{"compound": "MgTa₂N₄", "space_group": "Cmcm", "method": "r2SCAN+rVV10", "conventional cell volume (28 atoms) [Å³]": 308.8, "volume per atom [Å³]": 11.03}
{"compound": "Ti₂HfIn", "space_group": "Cmmm", "method": "r2SCAN+D3(BJ)", "conventional cell volume [Å³]": 152.5, "number of atoms in the cell": 8, "volume per atom [Å³]": 19.06}
{"compound": "C₁₄H₁₀IN", "space_group": "Cc", "method": "r2SCAN+rVV10", "cell volume (Z = 4) [Å³]": 1140}
{"compound": "LiB₃O₅", "space_group": "P1", "method": "r2SCAN", "unit-cell volume (Z = 1) [Å³]": 72.54}
{"compound": "MnPdAu", "space_group": "I4mm", "method": "PBE", "unit-cell volume (6 atoms) [Å³]": 96.18}
{"compound": "quaternary Heusler MnCoRhSn", "method": "r2SCAN", "cell volume V (Z = 4) [Å³]": 231.0}
{"compound": "La₃Ir₉Ge₄Si₂", "space_group": "P6̄2m", "method": "r2SCAN", "cell volume V (Z = 1) [Å³]": 313.4, "volume per atom [Å³]": 17.41}
{"compound": "ZnAl₂As₂Te", "space_group": "Cmc2₁", "method": "r2SCAN", "volume of the conventional unit cell (24 atoms) [Å³]": 592.8}
{"compound": "Cu₄Ni₂Sn₃Sb₃", "space_group": "R32", "method": "r2SCAN", "unit cell volume (hexagonal axes) [Å³]": 654.9, "number of formula units Z": 3}
{"compound": "GdAg₂In", "space_group": "Fm3̄m", "method": "r2SCAN", "volume of the unit cell (Z = 4) [Å³]": 342.2}
{"compound": "HfTiVN₃", "space_group": "P3m1", "method": "PET-OMAD-S (machine-learned potential)", "cell volume (6 atoms) [Å³]": 58.48}
{"compound": "Hg₄SSeTe₂", "space_group": "R3m", "method": "Stillinger-Weber (force field)", "unit cell volume (hexagonal axes) [Å³]": 718.0, "number of atoms in the cell": 24, "volume per atom [Å³]": 29.92}